RbCuCaS2 (Cmme)
functional: PET-OMAD-S (machine-learned potential)
average volume per atom: 28 Å³/atom

Au4Ca4Sb3As (Imm2)
functional: PET-OMat-S (machine-learned potential)
average volume per atom: 25 Å³/atom